Computed values

Ca2LaNbO6 in C2/m was studied in SevenNet-0 (machine-learned potential), where its unit cell volume (20 atoms) equals 293.3 Å³ and its volume per atom equals 14.66 Å³.

Within r²SCAN, orthorhombic CaPd in #63 is found to have a unit cell volume (Z = 4) of 185.2 Å³ and a volume per atom of 23.15 Å³.

Within MACE-MPA-0 (machine-learned potential), rhombohedral CaCNP in #160 is found to have a volume of the unit cell (hexagonal axes) of 235.7 Å³, a number of formula units Z of 3 and a volume per atom of 19.64 Å³.

Within PBEsol, hexagonal InGaAlN3 in #186 is found to have a volume of the conventional unit cell (12 atoms) of 148.6 Å³ and a volume per atom of 12.38 Å³.